[LDA] ZrIrHg [Cmcm, no. 63]: unit-cell volume = 212.6 Å³, number of atoms in the cell = 12
[r2SCAN+rVV10] AsTe2 [C2, no. 5]: unit-cell volume (Z = 8) = 765.1 Å³
[r2SCAN] Bi(BF4)3 [P6_3/m, no. 176]: cell volume = 399.0 Å³, number of formula units Z = 2, volume per atom = 12.47 Å³
[MACE-MPA-0+D3(BJ) (machine-learned potential)] Ti2SnO6 [C222, no. 21]: volume of the conventional unit cell (18 atoms) = 379.7 Å³, volume per atom = 21.09 Å³
[LDA] TiSnS4 [I-4]: volume of the conventional unit cell (Z = 2) = 284.1 Å³
[r2SCAN] RuRhSi [Pnma, no. 62]: unit-cell volume (12 atoms) = 156.5 Å³
[RPBE] MgTe2O5 [Pbcn]: unit cell volume (32 atoms) = 512.6 Å³, volume per atom = 16.02 Å³
[r2SCAN] Ca3Al4Cd2 [P-62m, no. 189]: cell volume V (9 atoms) = 210.5 Å³
[r2SCAN+SOC] Ta3Mo5 [C2]: volume of the conventional unit cell (16 atoms) = 262.4 Å³
[HSEsol] YAu [Cmcm, no. 63]: conventional cell volume (Z = 4) = 185.9 Å³, volume per atom = 23.24 Å³
[SevenNet-l3i5 (machine-learned potential)] K3LuBr6 [R3]: volume of the conventional unit cell (hexagonal axes) = 1171 Å³, number of atoms in the cell = 30
[PBE] Ga2AlP3 [Imm2, no. 44]: cell volume (12 atoms) = 250.6 Å³, volume per atom = 20.88 Å³
[r2SCAN+rVV10] Sr2Cu2NiO2Se2 [I4/mmm]: cell volume = 294.6 Å³, number of formula units Z = 2
[r2SCAN] LaTeI [Pmmn, no. 59]: unit cell volume (Z = 2) = 273.0 Å³
[HSE06] Cd4TeSe2S [Cm, no. 8]: unit cell volume = 947.4 Å³, number of formula units Z = 4, volume per atom = 29.61 Å³
[PBEsol] PdZn [C2/m, no. 12]: volume of the unit cell = 110.9 Å³, number of formula units Z = 4
[PET-OMat-S (machine-learned potential)] cubic potassium metaniobate: volume of the conventional unit cell = 66.70 Å³, number of atoms in the cell = 5, volume per atom = 13.34 Å³
[PBE] BaGd2CoO5 [Immm, no. 71]: volume of the conventional unit cell = 257.4 Å³, number of atoms in the cell = 18, volume per atom = 14.30 Å³
[PBE] AlIn2Ga2P5 [I-4m2, no. 119]: conventional cell volume (20 atoms) = 460.0 Å³
[PBEsol] CsCl-type osmium monosilicide: unit cell volume (2 atoms) = 25.37 Å³, volume per atom = 12.69 Å³
[HSE06] Cu2ZnBr4 [P-42m, no. 111]: unit-cell volume = 184.0 Å³, number of atoms in the cell = 7
[MEAM (force field)] MnFe2Ni5 [C222, no. 21]: unit cell volume = 182.6 Å³, number of atoms in the cell = 16
[rev-vdW-DF2] Cu2Te [R-3m]: unit cell volume (hexagonal axes, Z = 6) = 342.7 Å³
[LDA] Heusler YCu2In: unit cell volume (Z = 4) = 269.2 Å³, volume per atom = 16.83 Å³